Calculations on KMg4As3 (space group R-3m) with PBEsol+D3 yield a unit cell volume (hexagonal axes) of 587.2 Å³ and a number of formula units Z of 3.
Calculations on rhombohedral BaTiO3 (space group R3m, #160) with revPBE yield a unit cell volume (hexagonal axes) of 208.4 Å³ and a number of atoms in the cell of 15.
With r2SCAN+SOC, we obtain for Ca2Al3Ga5 (space group Amm2) a unit cell volume of 408.6 Å³ and a number of atoms in the cell of 20.
With PET-OMat-S+D3(BJ) (machine-learned potential), we obtain for Al2GaB3N3P3 (space group P31m, #157) a unit cell volume (12 atoms) of 137.8 Å³ and a volume per atom of 11.48 Å³.
With r²SCAN, we obtain for MgGaAsO (space group Pca2_1, #29) a unit cell volume (16 atoms) of 269.5 Å³ and a volume per atom of 16.84 Å³.
Calculations on FeGeSe2 (space group Pc, #7) with r²SCAN yield a unit cell volume of 192.6 Å³, a number of formula units Z of 2 and a volume per atom of 24.07 Å³.
Calculations on LuTiO2S (space group P4/mmm, #123) with GGA-PBE yield a unit cell volume (Z = 1) of 71.85 Å³.
With rev-vdW-DF2, we obtain for SnSi6C3 (space group R3m, #160) a unit cell volume (hexagonal axes, 30 atoms) of 443.2 Å³.
Calculations on Cu2Cr3IrSe8 (space group P4332) with r²SCAN yield a unit cell volume (56 atoms) of 1112 Å³.
With r²SCAN, we obtain for defect chalcopyrite ZnGa2Te4 a unit cell volume of 430.8 Å³, a number of formula units Z of 2 and a volume per atom of 30.77 Å³.
Calculations on Cu2InGaTe4 (space group I-4, #82) with r²SCAN yield a unit cell volume (16 atoms) of 460.3 Å³.
With r²SCAN, we obtain for Ta4RePt2 (space group P2_1/m, #11) a unit cell volume of 232.8 Å³ and a number of formula units Z of 2.